[r2SCAN+U] Tl2NpI2Cl4 in I4/mmm: thallium electric field gradient (Vzz) = 10.2 ×10²¹ V/m², EFG asymmetry parameter η at the Tl site = 0.00, iodine electric field gradient (Vzz) = 4.05 ×10²¹ V/m², EFG asymmetry parameter η at the I site = 0.00, absolute value of eQV_zz/h at the iodine nucleus = 67.4 MHz, highest I NQR frequency = 20.2 MHz